- GeSiO4 (P3121), Be_i: the study of a defect (r2SCAN, against HSE06's band edges) defect formation enthalpy at mid-gap E_F under the growth conditions most favourable to the defect 1.79 eV, ΔE_f of the interstitial (E_F at mid-gap, μ of the pure element) -1.49 eV
- Y3AlO6 (Cmc21), Cl_i: the study of a defect (r2SCAN, against HSE06's band edges) defect formation enthalpy at mid-gap E_F under the growth conditions most favourable to the defect 3.87 eV, ΔE_f of the interstitial (E_F at mid-gap, μ of the pure element) 2.67 eV
- silver bismuth tetraiodide (AgBiI4) (P4122), H_i: the study of a defect (r2SCAN+rVV10, against HSE06's band edges) defect formation enthalpy at mid-gap E_F under the growth conditions most favourable to the defect 1.89 eV, formation energy of H_i⁺ at the VBM 0.44 eV
- La2O2(O2) (C2/m), Cl_i: the study of a defect (r2SCAN, against HSE06's band edges, with one trapped carrier's self-interaction removed) defect formation enthalpy at mid-gap E_F under the growth conditions most favourable to the defect 2.32 eV, ΔE_f of the interstitial (E_F at mid-gap, μ of the pure element) 0.78 eV